r²SCAN run on BaCd₂(AsO₄)₂ (R3̄) finished: mass density = 5.82 g/cm3, formation energy with respect to competing phases = 6 meV atom⁻¹, cohesive energy = 4.30 eV per atom
r2SCAN+rVV10 run on Ba₅Hg₃O (P4/nmm) finished: mean atomic volume = 33.8 Å^3/atom
r2SCAN+U run on Sr₂FeUO₆ (P2₁/c) finished: bulk modulus B0 = 119 GPa
r2SCAN+rVV10 with HSE06 band edges run on Cs₂Ni₃S₄ (P6₃/mmc), F-on-S substitution (F_S), Wyckoff position 4f (1/3, 2/3, 0.65) finished: ZPL energy for electron capture by the +1 charge state = 1.56 eV, lattice relaxation energy for electron capture by the +1 charge state = 0.36 eV, ⟨ħω⟩ (e⁻ capture, initial q = +1) = 19 meV, S (Huang–Rhys, lower bound) for e⁻ capture at q = +1 = 19.3, configuration-coordinate crossing-point barrier for electron capture by the +1 charge state = 0.99 eV, emission peak energy for radiative electron capture in charge state +1 = 1.19 eV
HSE06 run on copper(II) sulfate (P4̄2c) finished: max. abs. magnetic moment per Cu atom (within atomic spheres) = 0.78 Bohr magnetons [experimental value: CuSO4 (Pnma): ordered moment 0.83 μB (for Cu, 4.2 K)]
r2SCAN+rVV10 run on ordered HfSe₀.₅S₁.₅ (P3̄m1), temperature: 600 K finished: lattice thermal conductivity along the a axis = 5.6 W m⁻¹ K⁻¹, phonon thermal conductivity along b = 5.6 W m⁻¹ K⁻¹, LTC along the c-axis = 1.3 W m⁻¹ K⁻¹
r²SCAN run on ErWO4Cl (C2/m) (remark: 4f levels left out) finished: formation energy relative to the convex hull = 0.0 meV atom⁻¹, mass density = 6.30 g/cm3, formation energy E_f calculated with spin–orbit coupling (SOC) = -2.836 eV per atom
r²SCAN run on InAlO3 (R-3) finished: formation energy relative to the convex hull = 60 meV atom⁻¹, cohesive energy = 5.42 eV per atom, mass density = 6.00 g/cm3
r2SCAN+rVV10 run on K₂LiTiAs₂ (Ibam) finished: principal EFG component Vzz at the As site = 7.47 ×10²¹ V/m², EFG asymmetry (As) = 0.36, As quadrupolar coupling constant CQ (absolute value) = 56.2 MHz, highest ν_NQR(As) = 28.7 MHz
r²SCAN run on SrAu₄Zn₂ (I4/mmm) finished: wavelength at the reflectance minimum = 720 nm, reflectivity at the dip = 63 %
PBEsol, with HSE06's band energies run on LiNbRhIn (F4̄3m), carriers: holes finished: hole mobility μh along the most favorable axis, calculated with full matrix elements = 410 cm² V⁻¹ s⁻¹, μ(m*_DOS/m0)^(3/2) for holes = 380 cm² V⁻¹ s⁻¹, momentum scattering time of holes = 88 fs, abs(S) at nh = 10¹⁸ cm⁻³ (same model) = 460 μV/K, acoustic scattering fraction of the p-type resistivity ρac/ρ (nearest 5%) = 15 %, valence-band DOS mass m*_DOS based on HSE06 band energies = 0.95 mₑ
r²SCAN run on Ti₃Rh₃Ga₂ (R3m) finished: μ_0M_s = 0.30 T, Fermi-level spin polarization = -33 %
PET-OMat-S (machine-learned potential) run on Ti5Ir3 (Im-3m) finished: shear modulus (VRH average) = 71.97 GPa, Young's modulus (Voigt–Reuss–Hill average) = 191.6 GPa, single-crystal elastic constant C11 = 265.7 GPa, single-crystal elastic constant C12 = 150.1 GPa, single-crystal elastic constant C44 = 83.32 GPa, νH = 0.331
vdW-DF3-opt2 run on Ti₂Nb₂C₃Cl₂ (R3m) finished: mass density = 5.33 g/cm3, formation energy with respect to competing phases = 39 meV atom⁻¹, total DOS at the Fermi energy = 0.31 per eV per atom
r2SCAN+rVV10 run on TlZnSbCl₆ (P312) finished: formation energy relative to the convex hull = 61 meV atom⁻¹, cohesive energy = 2.82 eV per atom, mass density = 3.83 g/cm3, formation energy E_f calculated with spin–orbit coupling (SOC) = -1.158 eV per atom
r²SCAN run on TiTa4Nb5 (P4/mmm) finished: magnitude of the spin contribution to the titanium magnetic moment in the presence of SOC = 0.94 Bohr magnetons
r²SCAN run on Co₇Pt (Fm3̄m) finished: L* = 83, CIE a* = 1, b* (CIELAB color) = 1, colour coordinate C* (CIELAB) = 2
r2SCAN+rVV10 run on Sr₂RhGa (R3m) finished: reflectivity for light of wavelength 450 nm = 50 %, reflectivity for light of wavelength 550 nm = 51 %, reflectivity for light of wavelength 633 nm = 49 %, reflectivity for light of wavelength 650 nm = 49 %
r²SCAN run on Nd3Pt7Sb4 (C2/m) finished: unscreened intraband plasma energy = 3.17 eV, lowest of the three principal unscreened plasma energies = 2.32 eV, energy of the lowest plasmon mode = 13.52 eV, solar absorptance of an opaque sample = 47 %, visible transmittance T_vis at a film thickness of 10 nm = 24 %, width of the hyperbolic region = 0.00 eV
r²SCAN run on AgBiCu₂F₈ (I422) finished: bulk modulus B0 = 78 GPa
r2SCAN+rVV10 run on Sn₂PoS₆ (P3̄1m) finished: in-plane (ab) electron effective mass = 0.55 mₑ, me*[001] = 0.93 mₑ
r2SCAN+rVV10 run on fcc Al(110)/hexagonal Ni₃N(0001) interface finished: work of separation = 3.96 J/m^2, shortest film–substrate distance = 1.83 Å, work function of Al minus that of Ni₃N = -1.37 eV
r2SCAN+rVV10 run on Ba₂SnBiSb (Pmmn) finished: reflectivity for light of wavelength 450 nm = 45 %, reflectivity for light of wavelength 550 nm = 46 %, reflectivity for light of wavelength 633 nm = 45 %, reflectivity for light of wavelength 650 nm = 45 %
r2SCAN+U run on SrMn₂(PO₄)₂ (R3̄) finished: effective mass of electrons = 0.48 mₑ